Computed values

| Crystal | Space group | Functional | Result |
|---|---|---|---|
| Te4Sb3AsCl4 | Cm | SCAN+rVV10 | volume of the conventional unit cell (Z = 2) 740.4 Å³; volume per atom 30.85 Å³ |
| Al1 Fe6 Si1 | R-3m, rhombohedral | PET-OMat-S (machine-learned potential) | cell volume (hexagonal axes, Z = 3) 270.4 Å³ |
| Ga2 P1 Sb1 | R3m, rhombohedral | optB86b-vdW | unit cell volume (hexagonal axes) 297.1 Å³; number of atoms in the cell 12 |
| Ge4 Ni17 Se4 | P4mm, tetragonal | r2SCAN+rVV10 | cell volume V (25 atoms) 318.2 Å³ |
| PuBi | Fm-3m | r²SCAN | cell volume (8 atoms) 270.9 Å³ |
| Mo1 Ru2 | Fd-3m, cubic | PET-OMAD-S (machine-learned potential) | conventional cell volume 348.5 Å³; number of formula units Z 8; volume per atom 14.52 Å³ |
| Co1 Sb1 Sn1 | F-43m, cubic | BLYP | unit cell volume 259.4 Å³; number of atoms in the cell 12; volume per atom 21.62 Å³ |
| Cu1 In1 | R-3m, rhombohedral | r²SCAN | unit cell volume (hexagonal axes) 106.8 Å³; number of atoms in the cell 6 |
| Pd2 Sr2 Zn1 | Immm, orthorhombic | r²SCAN | unit-cell volume 240.1 Å³; number of formula units Z 2 |
| Ag2 B1 | P6<sub>3</sub>/mmc, hexagonal | optPBE-vdW | volume of the unit cell (6 atoms) 88.36 Å³ |
| caesium dichlorobromide | R-3m, rhombohedral | r2SCAN+rVV10 | cell volume (hexagonal axes, 12 atoms) 382.0 Å³ |
| N2 O3 S3 Tl2 | Pm, monoclinic | revPBE | conventional cell volume (10 atoms) 236.4 Å³ |